Computed values

Compound	Space group	Theory	Result
triclinic NaP15	No. 2	r2SCAN+rVV10	cell volume V (Z = 2) 685.8 Å³; volume per atom 21.43 Å³
Cu4FeTiO6	Cm	r2SCAN+U	cell volume V (Z = 2) 281.0 Å³
Hf2CS MAX phase	No. 194	r2SCAN+rVV10	cell volume V (8 atoms) 117.9 Å³; volume per atom 14.74 Å³
monoclinic TaHf3Si3Ge	No. 6	vdW-DF-cx	cell volume V 134.4 Å³; number of atoms in the cell 8
monoclinic HfTiGeSi3	No. 5	r2SCAN meta-GGA	cell volume V 185.5 Å³; number of formula units Z 2
trigonal PtAg3Au3In5	No. 156	PET-OMat-S (machine-learned potential)	cell volume V (12 atoms) 270.5 Å³; volume per atom 22.54 Å³
orthorhombic Nb3Ru5Ir4	No. 47	MS1	cell volume V 173.3 Å³; number of atoms in the cell 12; volume per atom 14.44 Å³
tetragonal NaTlTe2	No. 115	PET-MAD-S 1.6 (machine-learned potential)	cell volume V 158.3 Å³; number of formula units Z 1